DFT results

- YPbO₂Cl in I4mm, at the lattice parameters of LaPbO₂Cl: PBEsol computed lowest direct bandgap 2.896 eV
- Be2Zn3S5 in R3m: PBEsol+U computed lowest direct bandgap 2.778 eV
- GeSbF₅ in C2/c: PBEsol computed lowest direct bandgap 2.483 eV
- B3 beryllium telluride, ε_biax = +1.6% in the (111) plane: LDA+SOC computed lowest direct bandgap 3.021 eV; vs experiment: unstrained BeTe (F-43m): smallest direct gap = 4.1 eV (298 K)